Computed values

Crystal  Space group  Theory  Average volume per atom [Å³/atom]
As2La4TaTe  P2/m, no. 10  HSE12  30.7